Calculated properties

1. ordered Cd0.5Zn0.5S (Ima2), -4.5% biaxial strain in the (100) plane: Stillinger-Weber (force field) volume per atom 21.0 Å³/atom
2. ZrO2 (P42/nmc), P substituting for O, 1 in 16: SCAN calculated widest DOS gap near the Fermi level EF 1.579 eV, calculated energy gap between occupied and unoccupied states 0.751 eV [measured: undoped ZrO2 (tetragonal, P42/nmc): band gap = 5.8 eV]
3. ordered AuIn0.5Al0.5S2 (P2/m), temperature: 300: Boltzmann equation in PET-MAD (on a structure that the potential relaxed and DFT didn't) direction-averaged lattice thermal conductivity at 300 K from the phonon BTE with a machine-learning interatomic potential 5.70 W/m·K, MLIP-BTE lattice thermal conductivity κL in the best-conducting direction at 300 K 8.70 W/m·K, lowest principal lattice thermal conductivity (LTC) at 300 K from a phonon BTE calculation with a machine learning potential (MLP) 3.50 W/m·K, ratio of maximum to minimum directional lattice thermal conductivity at 300 K from the Boltzmann transport equation with a machine learning interatomic potential 2.47, average lattice thermal conductivity without isotope scattering at 300 K from the Boltzmann transport equation with a machine-learned interatomic potential 5.70 W/m·K, mean relative phonon linewidth at 300 K (BTE, machine-learning potential) 2.1 %
4. KInTe2 (I4/mcm): PET-OMAD-S (machine-learned potential) GH 10.70 GPa, E_Hill 26.77 GPa, C11 29.70 GPa, C12 10.89 GPa, C13 8.43 GPa, C33 49.43 GPa
5. Li2Si3O7 (Pbcm): r2SCAN+rVV10 E_f -2.91 eV per atom
6. CaMoS2Cl (I-4m2), (100) surface, 5.7 Å film: PBE (remark: doubtful: it includes the strain energy of another functional's geometry) surface energy γ 0.52 J m⁻²
7. B4C3 (R-3m): r2SCAN+D3(BJ) volume per atom 6.3 Å³/atom
8. 2H-ZnS, +2.25% biaxial strain in the (0001) plane, other dimensions held: PET-OMat-S (machine-learned potential) energy relative to the unstrained structure 10.31 meV per atom, average in-plane stress (tensile positive) 3.333 GPa
9. RbW (Pm-3m): PW91 density of electronic states g(E) within roughly 0.4 eV on either side of the Fermi level 2.785 states/eV per atom
10. MgHgS2 (P-4m2), -1% biaxial strain in the (001) plane: SevenNet-l3i5 (machine-learned potential) energy relative to the unstrained structure 0.693 meV per atom, average in-plane stress (tensile positive) -0.447 GPa
11. I (P3121): PBE net magnetization 0.00 μB per atom
12. ordered PbTi0.5Hf0.5O3 (P4mm): PBE (remark: doubtful: it includes the strain energy of another functional's geometry) E_f -2.36 eV per atom
13. RbCuF4 (I4/mcm), element: Cu: PBEsol+U+V (U and V by linear response) largest magnetic moment on any atom calculated with PBEsol+U+V 1.11 μB
14. Li2SrGe (Pmmn), (111) surface: PBE surface energy γ 0.61 J m⁻²
15. Y2PdH2 (I4/mmm): r2SCAN volume per atom 15.6 Å³/atom
16. K3AuSn4 (Pmmn): HSE06 calculated VBM–CBM gap 0.79 eV